{"formula": "Sr2InNbO6", "sg": "C2/m", "xc": "r2SCAN shifted to the HSE06 gap", "n (E ∥ b, λ = 589 nm)": 2.06, "n(589 nm) at 20° from the a axis": 2.07, "principal index of refraction at λ = 589 nm with vibration direction 15° from c": 2.08}
{"formula": "SnO2", "sg": "I4/m", "xc": "r2SCAN shifted to the HSE06 gap", "n(E ⊥ c) at 589 nm": 1.80, "refractive index at 589 nm for light polarized along c": 1.88, "expt.": "SnO2 (cassiterite, P42/mnm): refractive index 2 (at 589 nm, in the basal plane, average of the mineral's range), refractive index 2.097 (at 589 nm, along c)"}